Computed values

Q: What does r2SCAN+SOC give for Sc3OsRuAu in I4/mmm, No. 139?
A: The unit cell volume (24 atoms) is 413.3 Å³.

Q: What does EAM (force field) give for B2 MgPd?
A: The unit cell volume (2 atoms) is 35.90 Å³.

Q: What does SevenNet-l3i5 (machine-learned potential) give for Pb2ScTaS6 in C2/m, No. 12?
A: The unit cell volume (Z = 2) is 463.7 Å³.

Task: estimate the DFT (r2SCAN) result for VNiSi in Pnma, No. 62.
Answer: unit cell volume 146.3 Å³ and number of formula units Z 4

Task: estimate the DFT (r2SCAN) result for LiBaSb in P63/mmc, No. 194.
Answer: unit cell volume (Z = 2) 192.8 Å³

Task: estimate the DFT (r2SCAN) result for Bi3RhZrIr3O14 in C2, No. 5.
Answer: unit cell volume 537.7 Å³ and number of formula units Z 2

Q: What does r2SCAN+rVV10 give for Cs2Er2NpSe6 in C2/m, No. 12?
A: The unit cell volume is 746.0 Å³ and the number of formula units Z is 2.

Task: estimate the r2SCAN+rVV10 result for Pb3SnTe4 in Pmm2, No. 25.
Answer: unit cell volume 269.6 Å³ and number of atoms in the cell 8

Task: estimate the DFT (PBEsol) result for La2Sb in I4/mmm, No. 139.
Answer: unit cell volume (Z = 4) 376.5 Å³ and volume per atom 31.38 Å³

Task: estimate the HSEsol result for ZnBeSi2N4 in Pc, No. 7.
Answer: unit cell volume 146.1 Å³, number of formula units Z 2 and volume per atom 9.130 Å³

Task: estimate the DFT (r2SCAN) result for In2Ge2S7 in C2/m, No. 12 (remark: doubtful: it relaxed to a cell whose proportions differ from the given one's by over 8%).
Answer: unit cell volume 540.4 Å³ and number of formula units Z 2

Q: What does DFT (r2SCAN) give for MgZn4Se5 in P3m1, No. 156?
A: The unit cell volume is 468.8 Å³ and the number of atoms in the cell is 20.

Q: What does LAK give for vanadium-gallium in Cmmm, No. 65?
A: The unit cell volume (Z = 2) is 113.4 Å³.

Q: What does PET-OMAD-S (machine-learned potential) give for magnesium dihydride in Pa-3, No. 205?
A: The unit cell volume (12 atoms) is 109.7 Å³.

Task: estimate the r2SCAN+rVV10 result for V2Mo3O14 in P3, No. 143.
Answer: unit cell volume 289.8 Å³, number of atoms in the cell 19 and volume per atom 15.25 Å³

Task: estimate the DFT (r2SCAN) result for AgSb in P3m1, No. 156.
Answer: unit cell volume 93.00 Å³, number of formula units Z 2 and volume per atom 23.25 Å³

Q: What does DFT (r2SCAN) give for La3Si6N11 in P4bm, No. 100?
A: The unit cell volume is 504.4 Å³ and the number of atoms in the cell is 40.

Task: estimate the DFT (PBEsol) result for GdCoBC in Cc.
Answer: unit cell volume (16 atoms) 201.0 Å³

Task: estimate the r2SCAN+SOC result for TiTa2Si2C5 in P3m1, No. 156.
Answer: unit cell volume (Z = 1) 123.6 Å³

Q: What does DFT (PBEsol) give for Hf2Zr2CN2 in R3m, No. 160?
A: The unit cell volume (hexagonal axes, Z = 3) is 284.2 Å³.

Task: estimate the DFT (r2SCAN) result for Au3B2 in R-3c, No. 167.
Answer: unit cell volume (hexagonal axes, 30 atoms) 412.5 Å³

Q: What does hybrid DFT (HSE06) give for Pd2PtAl2 in C2, No. 5?
A: The unit cell volume is 303.9 Å³ and the number of formula units Z is 4.

Q: What does DFT (r2SCAN) give for BaIrAs2 in Cmcm, No. 63?
A: The unit cell volume is 367.4 Å³, the number of atoms in the cell is 16 and the volume per atom is 22.96 Å³.

Q: What does PBE+U give for Ba2SmV2O7 in I4/mmm, No. 139?
A: The unit cell volume is 333.4 Å³ and the number of formula units Z is 2.